We ran HSE06+D3 on monoclinic MgSe4V2 (space group C2/c) and found that its conventional cell volume is 556.4 Å³, its number of formula units Z is 4 and its volume per atom is 19.87 Å³. When monoclinic Ag2BaSeSiTe3 (space group Cm) is calculated with vdW-DF2, the conventional cell volume is 548.5 Å³ and the number of formula units Z is 2.